Zr2Ir3Cd2 in R-3m, rhombohedral, +2.4% strain along the [1-100] axis, no transverse cell relaxation
functional: DFT (r2SCAN)
min. optical phonon freq. at Γ (imag. as negative): 65.86 cm-1

Ca2Rh2Zn3Ga in Cm, monoclinic
functional: DFT (r2SCAN)
absorption cross section per unit volume of a small sphere in water from 400 to 700 nm: 20 μm²/μm³
absorption cross section per unit volume of a small sphere in water from 700 to 1350 nm: 5.0 μm²/μm³

YAs5O14 in Pnma, orthorhombic
functional: DFT (r2SCAN)
heat of formation: -1.6 eV atom⁻¹

Y8GeSe4S3 in R-3m
functional: DFT (r2SCAN)
heat of formation: -2.0 eV atom⁻¹

Ta4Mo3Ir in Pmmm, orthorhombic
functional: hybrid DFT (HSE06)
remark: without LO-TO splitting
highest Γ-point phonon frequency: 256 cm-1

TaMo3Se4Te4 in P1, triclinic, neutral native Te interstitial (Te_i), 24-atom supercell, elemental reference states
functional: hybrid DFT (HSE06)
remark: doubtful: it includes the strain energy of another functional's geometry
defect formation energy: 2.5 eV

Ag2SnF6 in P42/mnm, holes
functional: HSE06 with spin–orbit coupling
remark: The holes are so heavy that they may hop rather than move in bands, which the calculation assumes
maximum power factor divided by relaxation time at 300 K: 15 ×10¹⁰ W/(m K² s)
maximum power factor divided by relaxation time at 600 K: 16 ×10¹⁰ W/(m K² s)
maximum power factor divided by relaxation time at 900 K: 14 ×10¹⁰ W/(m K² s)

ZrTiMoO6 in P1, triclinic
functional: DFT-PBEsol
largest local magnetic moment (spin contribution): 1.410 Bohr magnetons